DFT results

According to r2SCAN, intermetallic ThPd$_{5}$Al$_{2}$ in I4/mmm, no. 139 has a magnetic moment per formula unit of 0.00 μB.

At the r²SCAN+U level, potassium barium copper oxide (KBaCu$_{3}$O$_{6}$) in Immm, no. 71 shows a magnetic moment per formula unit of 0.00 μB.

According to PBEsol, samarium bismuth oxide (Sm$_{2}$BiO$_{2}$) in I4/mmm, no. 139 (remark: other calculations of this phase find no net moment) has a magnetic moment per formula unit of 10.24 μB.

According to r2SCAN, Tl$_{2}$Cr$_{2}$As$_{2}$O$_{7}$ in P1, no. 1 (remark: another spin order may be lower) has a magnetic moment per formula unit of 5.99 μB.

According to r2SCAN, gallium hafnium fluoride (GaHfF$_{7}$) in P2$_{1}$/c, no. 14 has a magnetic moment per formula unit of 0.00 μB.

At the r²SCAN+SOC level, CoPt2Ni in P2/m (remark: another spin order may be lower) shows a magnetic moment per formula unit of 3.36 μB.

At the r2SCAN level, intermetallic HfTaFe$_{4}$ in P-3m1, no. 164 shows a magnetic moment per formula unit of 7.95 μB.

At the r2SCAN level, intermetallic Lu$_{2}$PtZn in Fm-3m, no. 225 shows a magnetic moment per formula unit of 0.00 μB.

According to r²SCAN+rVV10, NaBaTeF in P4/nmm, no. 129 has a magnetic moment per formula unit of 0.00 μB.

According to HSE06, half-Heusler TbNiBi (remark: other calculations of this phase find no net moment) has a magnetic moment per formula unit of 6.00 μB.

According to HSE06, BeMnAlBO$_{6}$ in P2$_{1}$/c, no. 14 has a magnetic moment per formula unit of 0.00 μB.

At the r2SCAN level, TaPtSi in Pnma shows a magnetic moment per formula unit of 0.00 μB.

At the r²SCAN+U level, K2RaMnV2O8 in P-3m1 shows a magnetic moment per formula unit of 5.00 μB.

At the r2SCAN level, TaO(PO4) in Cmcm shows a magnetic moment per formula unit of 0.00 μB.

At the r2SCAN level, intermetallic Sc$_{4}$CoRh$_{3}$ in P4/mmm, no. 123 shows a magnetic moment per formula unit of 0.39 μB.

At the r2SCAN level, potassium sodium nickel phosphide (KNaNiP$_{2}$) in Fmmm, no. 69 shows a magnetic moment per formula unit of 0.00 μB.

At the r2SCAN level, praseodymium aluminum oxide (PrAlO$_{3}$) in Pbcm, no. 57 (remark: 4f moments left out) shows a magnetic moment per formula unit of 0.00 μB.

At the r²SCAN+rVV10 level, Ba$_{2}$(BO$_{3}$)Br in P-3m1, no. 164 shows a magnetic moment per formula unit of 0.00 μB.

According to PBEsol, intermetallic MnPtNi$_{2}$ in Pmm2, no. 25 (remark: another spin order may be lower) has a magnetic moment per formula unit of 4.99 μB.

At the PBE level, spinel CoFe$_{2}$O$_{4}$ in Fd-3m, no. 227 shows a magnetic moment per formula unit of 4.88 μB.

According to r2SCAN, titanium cobalt boride (Ti$_{3}$CoB$_{2}$) in Amm2, no. 38 (remark: the magnetic order is undecided) has a magnetic moment per formula unit of 0.00 μB.

At the r2SCAN level, intermetallic ScZr in P-6m2, no. 187 shows a magnetic moment per formula unit of 0.29 μB.

At the HSE06 level, AgZn$_{4}$Pd$_{2}$AuO$_{8}$ in Pmmm, no. 47 shows a magnetic moment per formula unit of 0.00 μB.

According to PBEsol, intermetallic CoCuNi in P3m1, no. 156 (remark: other calculations of this phase find no net moment) has a magnetic moment per formula unit of 2.10 μB.